When CsCl-type TiOs is calculated with r²SCAN, the phonon energy at which the cumulative resistivity at 77 K reaches 50% of its total is 20 meV.
We ran r²SCAN on Fe5Co2Al7 [Cmmm] and found that its mass density is 5.69 g cm⁻³, its formation energy with respect to competing phases is 37 meV atom⁻¹, its E_coh is 4.43 eV per atom and its density of states at the Fermi level is 0.21 per eV per atom.
When an As_i^0 center in Sr5Si2As [I4/mcm] (supercell size: 32 atoms, reference: pure elements) is calculated with DFT-LDA (remark: doubtful: it includes the strain energy of another functional's geometry), the ΔEf is -1.15 eV.
When melt-quenched amorphous titanium bismuth oxide (Bi/(Ti+Bi) = 0.25) is calculated with r²SCAN+rVV10 (remark: a learned potential made the glass; this method failed its lab check; its conductivities tend to be low), the kAF (T = 100 K) is 0.413 W/(m·K), the kAF (T = 150 K) is 0.614 W/(m·K), the kAF (T = 200 K) is 0.762 W/(m·K), the kAF (T = 250 K) is 0.868 W/(m·K), the kAF (T = 400 K) is 1.04 W/(m·K) and the kAF (T = 500 K) is 1.09 W/(m·K).
When BaSnCl6 [Cc] is calculated with r²SCAN+rVV10, the Vzz at the Ba nucleus is 4.99 ×10²¹ V/m², the EFG asymmetry parameter η at the Ba site is 0.40, the size of the Ba NMR quadrupolar coupling CQ is 28.5 MHz, the highest zero-field quadrupole resonance frequency of the Ba nuclei is 14.6 MHz, the Vzz at the Sn nucleus is 3.08 ×10²¹ V/m² and the EFG asymmetry parameter η at the Sn site is 0.39.
When the (100) surface of BaSiTe3 [P-1] is calculated with r²SCAN+rVV10, the surface energy is 0.22 J/m2.
We ran r²SCAN+rVV10 on Ag2Sn3Se8 [C2/m] and found that its second-order elastic constant C44 is 20.6 GPa, its second-order elastic constant C55 is 21.9 GPa, its second-order elastic constant C66 is 5.0 GPa, its second-order elastic constant C15 is 7.0 GPa, its second-order elastic constant C25 is 6.3 GPa and its second-order elastic constant C35 is -2.2 GPa.
When the (10-11) TiTa2 surface [P-3m1] is calculated with r²SCAN+rVV10, the surface energy is 2.79 J/m2.
When Ag3PtSbTe4 [P2_1] (without spin polarization) is calculated with r²SCAN+rVV10, the E_f is -0.17 eV per atom.
We ran HSE06+BSE on RbK2LaCl6 [R3] (+4.5% uniaxial strain along [0001], other dimensions held) (remark: doubtful) and found that its binding energy of the first direct exciton is 2.411 eV, its spectral position of the lowest-energy bright exciton is 5.005 eV and its n at 589 nm including e–h interaction is 1.676.
When BaIrF6 [R-3] is calculated with r²SCAN, the effective mass of electrons is 29.00 m_e.
We ran r²SCAN+U on Ca2ZnFeSi4O12 [C2] and found that its average on-site plus induced spin moment μs per Fe is 4 μ_B.
When ScZrFe4 [F-43m] is calculated with r²SCAN, the mean net atomic charge of Sc from Bader analysis is 1.43 e, the mean net atomic charge of Zr from Bader analysis is 1.28 e and the mean net atomic charge of Fe from Bader analysis is -0.68 e.
When Rb2BiMoO4(PO4) [Ibca] (at 300 K) is calculated with r²SCAN, the phonon thermal conductivity along b is 0.78 W/(m·K) and the c-axis phonon thermal conductivity kph is 0.58 W/(m·K).
When CoFe7Si4O16 [Pc] is calculated with r²SCAN+U, the average volume per atom is 11.0 Å³ per atom.
We ran r²SCAN on CuScS2 [C2/m] (temperature: 300 K) and found that its κL,a is 3.3 W/(m·K), its phonon thermal conductivity along b is 3.9 W/(m·K) and its c-axis phonon thermal conductivity kph is 2.9 W/(m·K).
We ran DFT-LDA on CaZnO2 [Pnma] and found that its effective mass of electrons is 0.34 m_e.
When BaMo2(P2O7)2 [C2/c] is calculated with r²SCAN+U, the ΘCW is -2.4 K.
We ran r²SCAN+rVV10 on C8H11N3O4 [P2_1] and found that its effective mass of electrons is 5.10 m_e.
We ran r²SCAN on La3YMg [C2/m] and found that its Vzz at the Y nucleus is 2.01 ×10²¹ V/m², its EFG asymmetry parameter η at the Y site is 0.52, its Vzz at the Mg nucleus is 0.32 ×10²¹ V/m², its EFG asymmetry parameter η at the Mg site is 0.98, its size of the Mg NMR quadrupolar coupling CQ is 1.53 MHz and its highest zero-field quadrupole resonance frequency of the Mg nuclei is 0.406 MHz.
We ran r²SCAN on ordered ZrSiTe0.5Se0.5 [P4mm] (-1% equibiaxial strain in (110)) and found that its ε⊥ (normal to the (110) plane) is 0.310 %.
When Ho2ZrS5 [Pnma] is calculated with r²SCAN, the average LO phonon energy is 36 meV.
We ran GGA-PBEsol on ureyite (NaCrSi2O6) and found that its computed bandgap energy is 2.05 eV.
When ErSi [Cmcm] is calculated with r²SCAN, the Drude plasma frequency is 4.0 eV, the square root of the mean-square Fermi velocity is 0.54 ×10⁶ m/s, the ω_log is 19 meV, the α²F(ω)/ω-weighted RMS phonon energy is 25 meV, the EPC constant λ × second moment of the phonon energy ⟨ω²⟩ is 170 meV² and the median phonon energy weighted by α²F(ω)/ω is 15 meV.
When CaPbZr2O6 [P1] is calculated with r²SCAN, the mass density is 6.32 g cm⁻³, the formation energy with respect to competing phases is 40 meV atom⁻¹ and the E_coh is 6.46 eV per atom.
When the (001) GdPt surface [Pnma] is calculated with r²SCAN+rVV10, the WF is 3.17 eV.
When double perovskite Ca2ScTaO6 is calculated with r²SCAN, the vibrational free energy at 50 K is 63 meV atom⁻¹, the vibrational free energy at 100 K is 62 meV atom⁻¹, the vibrational free energy at 200 K is 53 meV atom⁻¹, the vibrational free energy at 298 K is 37 meV atom⁻¹, the vibrational free energy at 600 K is -50 meV atom⁻¹ and the vibrational free energy at 1000 K is -222 meV atom⁻¹.
When a-MgSrO2/GaN is calculated with dielectric-dependent PBE0 (remark: a learned potential made the glass), the computed insulator bandgap Eg is 4.921 eV.
When CaMgRh2N2 [Fmmm] is calculated with r²SCAN, the lowest Γ-point phonon frequency excluding acoustic modes (imaginary reported as negative) is 69.93 cm⁻¹.
We ran r²SCAN+rVV10 on PN4H8Cl [Pbcn] and found that its Vzz at the P nucleus is 1.73 ×10²¹ V/m², its EFG asymmetry parameter η at the P site is 0.07, its Vzz at the Cl nucleus is 1.03 ×10²¹ V/m², its EFG asymmetry parameter η at the Cl site is 0.92, its size of the Cl NMR quadrupolar coupling CQ is 2.03 MHz and its highest zero-field quadrupole resonance frequency of the Cl nuclei is 1.15 MHz.
When NaCuF3 [P2_1/c] is calculated with r²SCAN (remark: elastically unstable), the second-order elastic constant C11 is 99.8 GPa, the second-order elastic constant C12 is 64.1 GPa, the second-order elastic constant C13 is 40.0 GPa, the second-order elastic constant C22 is 124 GPa, the second-order elastic constant C23 is 40.5 GPa and the second-order elastic constant C33 is 83.3 GPa.
When AgAlO2 [P6_3/mmc] is calculated with PET-OMAD-S+D3(BJ) (machine-learned potential), the orientation-averaged phonon thermal conductivity at 300 K is 48.51 W/(m·K), the κ_lat ⊥ c at 300 K is 53.30 W/(m·K), the phonon thermal conductivity along the c-axis at 300 K is 38.93 W/(m·K) and the isotopically pure lattice thermal conductivity κ_pure at 300 K, averaged over x, y and z is 49.18 W/(m·K).